Simulation summary

We ran PBEsol+DMFT on Ti₃Ir₂Ga₃ (P6̄2m, No. 189) and found that its Sommerfeld coefficient is 7.112 mJ/(mol K²).
We ran r2SCAN meta-GGA on TaNi₉Al₂ (P4/mmm, No. 123) and found that its energy above the convex hull is 0.0 meV/atom, its cohesive energy per atom is 5.17 eV atom⁻¹, its electronic DOS g(EF) is 0.46 per eV per atom, its γ_band is 13.1 mJ/(mol K²), its mass per unit volume is 9.36 g/cc and its formation energy with SOC is -0.419 eV atom⁻¹.